Formula & Symmetry & Case & Theory & Remark & Formation energy [eV] \\
\hline
Mg2HgS3 & Fdd2 & neutral S vacancy, site 16b at 0.01 0.08 0.88, S-rich & r²SCAN & - & 2.33 \\
monoclinic Ac1 Mn1 O1 Te2 & C2/m & neutral Ar interstitial ($\mathrm{Ar_{i}}$), pure-element reservoirs, 30-atom supercell & r²SCAN & not the ground state & 4.46 \\
hexagonal C2 Sb1 Sn1 Zr4 & P$\bar{6}$m2 & neutral H interstitial ($\mathrm{H_{i}}$), pure-element reservoirs, 32-atom supercell & r²SCAN+SOC & - & 0.43 \\
orthorhombic Ag$_{2}$SO$_{4}$ & - & neutral S vacancy ($\mathrm{V_{S}}$), S-rich growth conditions & r²SCAN & - & 8.87 \\
rhombohedral Hg1 Mg1 S2 & R3m & neutral S vacancy ($\mathrm{V_{S}}$), 3a position, fractional coordinates 0, 0, 0.88, sulfur-rich environment & r²SCAN & - & 1.62 \\
wülfingite (Zn(OH)$_{2}$) & - & neutral H vacancy ($\mathrm{V_{H}}$), 4a position, fractional coordinates 0.03, 0.14, 0.84, hydrogen-rich environment & r²SCAN & - & 2.95 \\
tetragonal As1 Ba4 Br1 Te2 & I4/mmm & neutral Br vacancy ($\mathrm{V_{Br}}$), Br-rich growth conditions & r²SCAN+rVV10 & - & 4.42 \\
tetragonal Ba2 In1 Sr1 & P4mm & neutral Ba-on-In antisite ($\mathrm{Ba_{In}}$), pure-element reservoirs, 32-atom supercell & PBEsol & - & 1.23 \\